Computed values

compound  symmetry  theory  volume of the conventional unit cell [Å³]  number of formula units Z
CdZn4Se5  I-4  HSEsol  466.8  2